Simulation summary

In2BiS in R-3m | PET-OMat-S (machine-learned potential) | elastic constant C44: 13.83 GPa | polycrystalline Poisson's ratio ν (Hill average): 0.408 | isotropic aggregate VP: 2.775 km/s | transverse elastic wave velocity in the polycrystal: 1.091 km/s | Debye temperature (elastic): 122.0 K
ZnSnSbP in Cc, #9, free holes | r2SCAN + spin-orbit coupling (remark: The undoped crystal's own electrons and holes change the coefficient by 10 μV/K or more up to 10¹⁸ per cm³ at 600 K and up to 10¹⁹ at 900 K, and the second set's often at heavier doping and lower temperature too. Those values hang on the gap, and on giving electrons and holes the same relaxation time. r2SCAN usually makes a gap too narrow. HSE06 gives these bands a gap of 0.91 eV) | thermoelectric power at 600 K and a carrier density of 1e+18 cm⁻³: 467 uV/K | thermoelectric power at 600 K and a carrier density of 1e+19 cm⁻³: 290 uV/K | thermoelectric power at 600 K and a carrier density of 1e+20 cm⁻³: 143 uV/K | thermoelectric power at 600 K and a carrier density of 1e+21 cm⁻³: 65 uV/K
AgCuInCl6 in C2, #5 | r2SCAN meta-GGA | mean atomic volume: 23.2 Å^3/atom
Ag3SbSe4 in Pmn21, #31, chromium-for-antimony substitution (Cr_Sb) | r2SCAN+rVV10 with HSE06 band edges | zero-phonon transition energy for hole capture by the q = -1 defect: 0.58 eV | Franck-Condon shift dFC for capture of a hole by a center of charge -1: 0.07 eV | luminescence peak if a centre of charge -1 captures a hole radiatively: 0.51 eV | emission bandwidth at 300 K for hole capture by a center of charge -1: 0.14 eV
TaVW6 in P4/mmm, #123 | r2SCAN meta-GGA | reflectance at a wavelength of 450 nm: 53 % | reflectance at a wavelength of 550 nm: 54 % | reflectance at a wavelength of 633 nm: 58 % | reflectance at a wavelength of 650 nm: 59 %
Sb3Ga3N5As in P3m1, #156, at 1 GPa | SCAN+rVV10 | DOS near EF (about ±0.4 eV): 0.213 states/eV per atom
Y2BC in C2/m | r2SCAN+rVV10 | elastic stiffness C44: 45.9 GPa | elastic stiffness C55: 43.1 GPa | elastic stiffness C66: 24.4 GPa | elastic stiffness C15: -3.1 GPa | elastic stiffness C25: 2.0 GPa | elastic stiffness C35: 2.7 GPa
Rb2Ba2IrO6 in C2/m, #12 | r2SCAN shifted to the HSE06 gap | n(0): 2.03 | electronic contribution to the dielectric constant: 4.13 | refractive index at a wavelength of 589 nm: 2.28 | Δn (long-wavelength limit): 0.128 | birefringence at 589 nm: 0.253 | threshold energy for direct absorption of 1 per micrometer: 2.33 eV
Sn5SeTe4 in R-3m, #166 | HSE12s (remark: doubtful: the gap is so narrow that the bands may be crossed or inverted) | theoretical direct gap Eg,dir: 0.063 eV
kesterite Cu2ZnSnS4 | HSE06+D3 | theoretical band gap Eg: 1.54 eV
La3MgAg2 in P4/mmm, #123 | r2SCAN meta-GGA | elastic stiffness C11: 63.5 GPa | elastic stiffness C12: 38.8 GPa | elastic stiffness C13: 39.4 GPa | elastic stiffness C33: 53.9 GPa | elastic stiffness C44: 24.5 GPa | elastic stiffness C66: 29.1 GPa
Ni2VAl in Fm-3m, #225 | r2SCAN meta-GGA | ε1 at 633 nm: 19 | ε2 at 633 nm: 14